Calculated properties

- H4 Na2 Pd1 [I4/mmm, No. 139], temperature: 600, bands: hse06, doping: 21: Boltzmann transport with scattering in proportion to the density of states (r²SCAN's bands fitted to HSE06's, with spin-orbit coupling) Seebeck coefficient α with DOS-proportional scattering at an n-type doping level of 10²¹ cm⁻³ and 600 K -37 uV/K, Seebeck coefficient α with DOS-proportional scattering at a p-type doping level of 10²¹ cm⁻³ and 600 K 141 uV/K
- Chevrel-phase Li2Mo3S4, temperature: 600, bands: hse06, doping: 21: Boltzmann transport with scattering in proportion to the density of states (r²SCAN's bands fitted to HSE06's, with spin-orbit coupling) Seebeck coefficient α with DOS-proportional scattering at an n-type doping level of 10²¹ cm⁻³ and 600 K -127 uV/K, Seebeck coefficient α with DOS-proportional scattering at a p-type doping level of 10²¹ cm⁻³ and 600 K 192 uV/K